formula & method & normal stiffness per unit area [GPa/nm] & tangential interface stiffness (K_t) [GPa/nm] & vertical gap between the layers' outermost atomic centres [Å] \\
\hline
double-layer PtTeSe & r2SCAN+rVV10 & 65.6 & 62.5 & 2.54 \\